crystal  symmetry  method  remark  net moment per formula unit [μB]
Cs2Cu7Te2Se4  P4mm  r²SCAN  -  0.00
LiBeB  P2₁/m, no. 11  GGA-PBE  -  0.00
Pb₂Bi₂HgSe₅  R3̄m, no. 166  r²SCAN  -  0.00
CsLaAu4  P6/mmm  r²SCAN  -  0.00
Ba2ScRuO6  Fm-3m  rSCAN  not the ground state  3.0
ZrBr  R3m  GGA-PBE  -  0.00
Fe₄OF₆  C2/c, no. 15  r2SCAN+U  -  0.00
BaVSe4  P31c  r²SCAN  the magnetic order is undecided  0.33
Cs₂Li₂TiO₄  P1̄, no. 2  HSE  -  0.00
Li₂MoTe₃  Pc, no. 7  r²SCAN  -  0.00
LuScN₂  P4/mmm, no. 123  r2SCAN+rVV10  -  0.00
Li2SiS3  Cmc21  HSE06+D3  -  0.00